DFT results

crystal; space group; system; method; result
Au₃In; P6₃/mmc; -; HSE06; density of states within about 0.2 eV of the Fermi level 0.298 states/eV per atom
Rh₂PtNiAl₄; R-3m; applied [1-100]–[0001] shear of +1.5%; BEEF-vdW; "density of states within about 0.2 eV of the Fermi level 0.580 states/eV per atom; energy relative to the unstrained cell 0.142 meV/atom; shear stress 0.231 GPa"